{"formula": "rhombohedral BS", "case": "N incorporated on the S sublattice", "xc": "r2SCAN+rVV10 with HSE06 band edges", "transition level above valence band (0/-1) [eV]": 0.93, "transition level below conduction band (0/-1) [eV]": 2.03}
{"formula": "monoclinic Li₂B₆O₉F₂", "sg": "Cc, monoclinic", "case": "Mg incorporated on the Li sublattice, site 4a: 0.08 0.25 0.17", "xc": "r2SCAN with HSE06 band edges", "transition level above valence band (+1/-1) [eV]": 5.72, "transition level below conduction band (+1/-1) [eV]": 2.39, "transition level above valence band (-1/-3) [eV]": 7.28, "transition level below conduction band (-1/-3) [eV]": 0.83}
{"formula": "lime (CaO)", "case": "N incorporated on the O sublattice", "xc": "r2SCAN with HSE06 band edges", "transition level above valence band (+1/0) [eV]": 1.06, "transition level below conduction band (+1/0) [eV]": 4.25, "transition level above valence band (0/-1) [eV]": 2.46, "transition level below conduction band (0/-1) [eV]": 2.86}
{"formula": "rhombohedral Bi₆SeO₁₂", "sg": "R3̄, rhombohedral", "case": "Bi self-interstitial", "xc": "r2SCAN with HSE06 band edges", "remark": "further charges may be stable", "transition level above valence band (+5/+3) [eV]": 0.66, "transition level below conduction band (+5/+3) [eV]": 2.37, "transition level above valence band (+3/+2) [eV]": 0.87, "transition level below conduction band (+3/+2) [eV]": 2.16, "transition level above valence band (+2/+1) [eV]": 0.97, "transition level below conduction band (+2/+1) [eV]": 2.06}
{"formula": "K3B6O10Br", "sg": "R3m", "case": "Se on Br's site", "xc": "HSE", "transition level above valence band (+1/0) [eV]": 0.76, "transition level below conduction band (+1/0) [eV]": 5.89, "transition level above valence band (0/-1) [eV]": 3.41, "transition level below conduction band (0/-1) [eV]": 3.24}
{"formula": "monoclinic ZrO₂", "sg": "P2₁/c, monoclinic", "case": "vacant O site, 4e site (0.43, 0.17, 0.66)", "xc": "r2SCAN with HSE06 band edges", "remark": "further charges may be stable", "transition level above valence band (+2/+1) [eV]": 3.55, "transition level below conduction band (+2/+1) [eV]": 1.65, "transition level above valence band (+1/0) [eV]": 4.08, "transition level below conduction band (+1/0) [eV]": 1.13}
{"formula": "C-type Dy₂O₃", "case": "interstitial Mo", "xc": "HSE", "remark": "further charges may be stable; 4f levels left out", "transition level above valence band (+3/+2) [eV]": 2.86, "transition level below conduction band (+3/+2) [eV]": 2.62, "transition level above valence band (+2/+1) [eV]": 3.18, "transition level below conduction band (+2/+1) [eV]": 2.30, "transition level above valence band (+1/0) [eV]": 4.23, "transition level below conduction band (+1/0) [eV]": 1.25}
{"formula": "LiScO2", "sg": "I41/amd", "case": "interstitial Li", "xc": "r2SCAN with HSE06 band edges", "remark": "further charges may be stable", "transition level above valence band (+1/0) [eV]": 5.27, "transition level below conduction band (+1/0) [eV]": 0.49}